{"formula": "GaGe", "sg": "Cm", "xc": "r²SCAN", "average distance from the Ga site to its first coordination shell [Å]": 2.659}